Simulation summary

GeOSSr in Pbcm, #57, calculated at 600 K by r²SCAN → cubic anharmonicity of the forces at classical thermal amplitudes as a percentage of the harmonic term 26, percent of heat-carrying phonon scattering due to four-phonon processes 11, coherence contribution to lattice thermal conductivity in percent 9
AlGa7P8 in F-43m, #216, calculated at 300 K by r²SCAN → cubic anharmonicity of the forces at classical thermal amplitudes as a percentage of the harmonic term 15, percent of heat-carrying phonon scattering due to four-phonon processes 10
S6Sc3Sn in R-3, #148, calculated at 600 K by r²SCAN → cubic anharmonicity of the forces at classical thermal amplitudes as a percentage of the harmonic term 26, percent of heat-carrying phonon scattering due to four-phonon processes 9, coherence contribution to lattice thermal conductivity in percent 22
GeIrTe in P21/c, #14, calculated at 600 K by r²SCAN → cubic anharmonicity of the forces at classical thermal amplitudes as a percentage of the harmonic term 19, percent of heat-carrying phonon scattering due to four-phonon processes 6, coherence contribution to lattice thermal conductivity in percent 2
SeTa2 in P4/nmm, #129, calculated at 300 K by r2SCAN+rVV10 → cubic anharmonicity of the forces at classical thermal amplitudes as a percentage of the harmonic term 14, percent of heat-carrying phonon scattering due to four-phonon processes 5, coherence contribution to lattice thermal conductivity in percent 1
AcOBr in P4/nmm, at 600 K by r²SCAN → cubic anharmonicity of the forces at classical thermal amplitudes as a percentage of the harmonic term 20, percent of heat-carrying phonon scattering due to four-phonon processes 19, coherence contribution to lattice thermal conductivity in percent 6
HfO12P3Ta in R3c, #161, calculated at 300 K by r²SCAN → cubic anharmonicity of the forces at classical thermal amplitudes as a percentage of the harmonic term 13
Y3Al5O12 garnet, calculated at 300 K by r²SCAN → cubic anharmonicity of the forces at classical thermal amplitudes as a percentage of the harmonic term 13, percent of heat-carrying phonon scattering due to four-phonon processes 2, coherence contribution to lattice thermal conductivity in percent 11
MgO4Sc2 in Fd-3m, #227, calculated at 300 K by r²SCAN → cubic anharmonicity of the forces at classical thermal amplitudes as a percentage of the harmonic term 14, percent of heat-carrying phonon scattering due to four-phonon processes 3, coherence contribution to lattice thermal conductivity in percent 3
InMg2O6Sb in R3, #146, calculated at 600 K by r²SCAN → cubic anharmonicity of the forces at classical thermal amplitudes as a percentage of the harmonic term 20, percent of heat-carrying phonon scattering due to four-phonon processes 7, coherence contribution to lattice thermal conductivity in percent 9
Ca5Se6Sn in C2/m, #12, calculated at 300 K by r2SCAN+rVV10 → cubic anharmonicity of the forces at classical thermal amplitudes as a percentage of the harmonic term 19, percent of heat-carrying phonon scattering due to four-phonon processes 12
CGaTa2 MAX phase in P63/mmc, #194, calculated at 300 K by r²SCAN → cubic anharmonicity of the forces at classical thermal amplitudes as a percentage of the harmonic term 13, percent of heat-carrying phonon scattering due to four-phonon processes 8, coherence contribution to lattice thermal conductivity in percent 1